{"compound": "BaPoTeO6", "space_group": "P312", "method": "r²SCAN + SOC", "SOC-induced valence-band spin splitting [meV]": 4, "CB spin splitting [meV]": 42, "conduction-band spin-splitting coefficient α [eV Å]": 0.35}
{"compound": "Rh", "space_group": "R-3m", "method": "optB88-vdW", "average DOS within approximately ±0.2 eV of the Fermi level [states/eV per atom]": 1.608, "average Fermi velocity [10⁵ m/s]": 3.849}
{"compound": "Sc3Mo2Ge4", "space_group": "Pnma", "method": "DFT (r2SCAN)", "shortest Ge–Ge bond length [angstrom]": 2.51, "shortest Mo–Ge bond length [angstrom]": 2.55, "shortest Sc–Ge bond length [angstrom]": 2.69}
{"compound": "CsKNa2Te2", "space_group": "P4mm", "system": "+2.4% (110) biaxial strain", "method": "DFT (r2SCAN)", "softest optical mode frequency at q = 0 (negative if unstable) [cm^-1]": 45.53}
{"compound": "Ba4Rh3Cu", "space_group": "Pmm2", "method": "DFT (r2SCAN)", "magnetic transition temperature (MFA) [K]": 124, "Weiss constant θ [K]": 123}
{"compound": "Ce3CuSnS7", "space_group": "P63", "method": "hybrid DFT (HSE06)", "calculated band gap [eV]": 2.77}
{"compound": "wolframite-type ScNbO4", "system": "N_O defect, on the 4g position, fractional coordinates 0.28, 0.39, 0.06", "method": "r²SCAN with HSE06 band edges", "remark": "further charges may be stable", "zero-phonon line for electron capture in charge state 0 [eV]": 3.06}
{"compound": "SrZnFe(PO4)2", "space_group": "P-1", "method": "r²SCAN+U", "electron band mass [mₑ]": 0.87}
{"compound": "P-6m2 MoP(10-10) on P42/mnm SnO2(100)", "method": "r²SCAN+rVV10 with HSE06 band edges", "remark": "this method failed a lab check: a barrier's change between two metals on one substrate", "electron barrier height [eV]": -0.0409, "hole barrier height [eV]": 2.89}
{"compound": "Ag2ZrCl6", "space_group": "R-3", "system": "-1% biaxial strain in the (0001) plane", "method": "HSE06+D3(BJ)", "softest optical mode frequency at q = 0 (negative if unstable) [cm^-1]": 19.87}
{"compound": "C16F8I2", "space_group": "P21/c", "system": "at 8 GPa", "method": "r²SCAN+D3(BJ)", "crystallographic density D_x [g/cc]": 3.286, "mean NN distance [angstrom]": 1.369, "shortest C–neighbor distance in the first coordination shell [angstrom]": 1.213, "largest C–ligand distance in the first coordination shell [angstrom]": 1.405, "volumetric change [%]": -22.42}
{"compound": "BaSn2O3", "space_group": "C2/c", "system": "electrons", "method": "r²SCAN + SOC", "Seebeck coefficient S at T = 900 K and doping concentration 1e+18 cm⁻³ [μV K⁻¹]": -671, "Seebeck coefficient S at T = 900 K and doping concentration 1e+19 cm⁻³ [μV K⁻¹]": -476, "Seebeck coefficient S at T = 900 K and doping concentration 1e+20 cm⁻³ [μV K⁻¹]": -278, "Seebeck coefficient S at T = 900 K and doping concentration 1e+21 cm⁻³ [μV K⁻¹]": -87}